Calculated properties

compound, space group, system, theory, r2SCAN BTE mean free path Λ_50 at 50% thermal conductivity accumulation at 300 K [nm]
BaLuCuS3, Cmcm, temperature: 300, r2SCAN+rVV10, 23.6